Calculated properties

Within r²SCAN + spin-orbit coupling, electron transport in AlF₄Tl in #15 is found to have a highest power factor over relaxation time (300 K) of 15 ×10¹⁰ W/(m K² s), a highest power factor over relaxation time (600 K) of 36 ×10¹⁰ W/(m K² s) and a highest power factor over relaxation time (900 K) of 61 ×10¹⁰ W/(m K² s).
Electron transport in K₂O₇Se₂ in #15 was studied in r²SCAN + spin-orbit coupling, where its highest power factor over relaxation time (300 K) equals 3.5 ×10¹⁰ W/(m K² s), its highest power factor over relaxation time (600 K) equals 9.2 ×10¹⁰ W/(m K² s) and its highest power factor over relaxation time (900 K) equals 15 ×10¹⁰ W/(m K² s).